formula; symmetry; functional; static relative permittivity
Mg2GeO4; Imma; GGA-PBEsol; 9.9